DFT results

Nb7Mo (I4/mmm); PBEsol; unit cell volume (Z = 2) 274.7 Å³
Ti3In (Pm-3n); mBEEF; unit cell volume (Z = 2) 142.0 Å³
ordered W0.5Mo0.5N (P3m1); r2SCAN+D3(BJ)-ATM; unit cell volume 160.3 Å³; number of atoms in the cell 16; volume per atom 10.02 Å³
WSe2 (P-62c); optB86b-vdW; unit cell volume 1679 Å³; number of atoms in the cell 78
PdCO3 (P-3m1); r2SCAN+rVV10; unit cell volume (Z = 6) 441.9 Å³
YPdZnAl (F-43m); MACE-MPA-0 (machine-learned potential); volume of the unit cell 294.8 Å³; number of formula units Z 4
ordered Sn0.125Ge0.125Si0.75 (P-42m); SevenNet-0 (machine-learned potential); cell volume 176.9 Å³; number of atoms in the cell 8; volume per atom 22.11 Å³
PbHgTe2 (P3m1); SevenNet-l3i5 (machine-learned potential); conventional cell volume 169.7 Å³; number of atoms in the cell 4
ordered CoSe0.75S1.25 (R3); r2SCAN+rVV10; unit cell volume (hexagonal axes, 36 atoms) 538.6 Å³
β-quartz germania (P6_222); PBE; volume of the conventional unit cell (Z = 3) 151.7 Å³
Mg5Rh6P (Immm); r2SCAN; unit cell volume (Z = 2) 340.1 Å³; volume per atom 14.17 Å³
Ti3CrFe4 (Im-3m); PBEsol; conventional cell volume (16 atoms) 191.8 Å³; volume per atom 11.99 Å³
CaYNiSi2 (C2/m); r2SCAN; volume of the conventional unit cell 390.4 Å³; number of formula units Z 4
NaCu4S3O (P3m1); PBEsol; conventional cell volume (Z = 1) 136.8 Å³
SrPdP (P6_3/mmc); r2SCAN+rVV10; cell volume V (Z = 2) 130.6 Å³
Y2Ni2In (Immm); r2SCAN; cell volume V (Z = 2) 199.4 Å³
TiGeVO6 (P-42_1m); r2SCAN+U; volume of the unit cell (Z = 4) 355.0 Å³
Ca4P2ClBr (P2/m); GAM; volume of the unit cell (8 atoms) 217.1 Å³
InAlSe3 (R3m); PET-OMAD-S+D3(BJ) (machine-learned potential); volume of the conventional unit cell (hexagonal axes, Z = 3) 357.6 Å³
Zr2Re7N14 (Cmcm); r2SCAN; volume of the unit cell (Z = 4) 1060 Å³
LaRhP2 (R-3m); r2SCAN; unit cell volume (hexagonal axes) 224.6 Å³; number of atoms in the cell 12; volume per atom 18.72 Å³
La6InAl (P4/mmm); r2SCAN; unit cell volume 255.0 Å³; number of formula units Z 1
KFeO2 (Pbca); AM05; unit cell volume 990.7 Å³; number of formula units Z 16
PtTe3 (P4/mmm); r2SCAN; cell volume V (4 atoms) 103.9 Å³